Calculated properties

At the DFT-r2SCAN level, ordered Sr<sub>0.25</sub>Ca<sub>0.75</sub>ZnO<sub>2</sub> (space group Pm) shows a mixing enthalpy with respect to Pnma SrZnO<sub>2</sub> and Pnma CaZnO<sub>2</sub> of 11.13 meV per atom.